## Hf<sub>2</sub>TiNi<sub>2</sub>Pd<sub>2</sub>As<sub>4</sub> (Pm, monoclinic)
DFT (r2SCAN) results
Ni–As nearest-neighbor distance: 2.36 Å
Pd–As nearest-neighbor distance: 2.48 Å
Ti–As nearest-neighbor distance: 2.49 Å
Hf–As nearest-neighbor distance: 2.69 Å